| crystal | space group | functional | result |
|---|---|---|---|
| Nb3NiSi2 | P42/mmc, tetragonal | r²SCAN | unit-cell volume (Z = 2) 183.2 Å³ |
| CsInBr4 | Cmc21, orthorhombic | r²SCAN+rVV10 | unit-cell volume (24 atoms) 867.8 Å³ |